Simulation summary

Crystal	Space group	System	Method	Remark	Result
hexagonal RuTa2N3	P-62m	-	GGA-PBEsol	-	electronic density of states near the Fermi level (within about 0.2 eV) 0.410 states/eV per atom; G_VRH 99.86 GPa; Young's modulus E in the Hill approximation 272.5 GPa; elastic constant C11 448.6 GPa; elastic constant C12 332.6 GPa; elastic constant C13 178.2 GPa
InTi2C MAX phase	-	-	GGA-PBEsol	-	electronic density of states near the Fermi level (within about 0.2 eV) 0.306 states/eV per atom
CuCd	P4/mmm	on the lattice of PdCd	GGA-PBEsol	-	electronic density of states near the Fermi level (within about 0.2 eV) 0.269 states/eV per atom
HfCl2	Fm-3m	-	r²SCAN	-	electronic density of states near the Fermi level (within about 0.2 eV) 1.402 states/eV per atom; ⟨v_F⟩ 1.843 10⁵ m/s
B2 TiRu	Pm-3m	-	GGA-PBE	-	electronic density of states near the Fermi level (within about 0.2 eV) 0.258 states/eV per atom; ⟨v_F⟩ 7.033 10⁵ m/s
hexagonal TiB2	-	-3% biaxial strain in the (0001) plane	r²SCAN	-	electronic density of states near the Fermi level (within about 0.2 eV) 0.114 states/eV per atom; ħω_p (directional average) 4.063 eV; basal-plane Drude plasma energy ħω_p 4.097 eV; Drude plasma frequency for light polarized along c 3.995 eV; ρ × λ (directional average) 21.38 10⁻¹⁶ Ω m²; in-plane ρ_0 × λ (⊥ c) 20.61 10⁻¹⁶ Ω m²
hexagonal Al3Ni	P-6m2	-	GGA-PBEsol	-	electronic density of states near the Fermi level (within about 0.2 eV) 0.418 states/eV per atom; ħω_p (directional average) 6.375 eV; basal-plane Drude plasma energy ħω_p 6.441 eV; Drude plasma frequency for light polarized along c 6.240 eV; ρ × λ (directional average) 9.792 10⁻¹⁶ Ω m²; in-plane ρ_0 × λ (⊥ c) 9.744 10⁻¹⁶ Ω m²
tetragonal In2CaSi2	P4mm	-	GGA-PBEsol	doubtful	electronic density of states near the Fermi level (within about 0.2 eV) 0.149 states/eV per atom
rock salt TiN	Fm-3m	at 2.5 GPa	GGA-PBE	-	electronic density of states near the Fermi level (within about 0.2 eV) 0.423 states/eV per atom; ⟨v_F⟩ 7.033 10⁵ m/s
half-Heusler PtMgSb	-	-	LDA	-	electronic density of states near the Fermi level (within about 0.2 eV) 0.402 states/eV per atom; ⟨v_F⟩ 8.167 10⁵ m/s; G_VRH 38.77 GPa; Young's modulus E in the Hill approximation 104.0 GPa; elastic constant C11 155.2 GPa; elastic constant C12 86.09 GPa
β1-Cu3Al	Fm-3m	-	LDA	-	electronic density of states near the Fermi level (within about 0.2 eV) 0.266 states/eV per atom; ⟨v_F⟩ 11.84 10⁵ m/s
fcc Ir	-	at 12 GPa	WC	-	electronic density of states near the Fermi level (within about 0.2 eV) 0.868 states/eV per atom; ⟨v_F⟩ 8.221 10⁵ m/s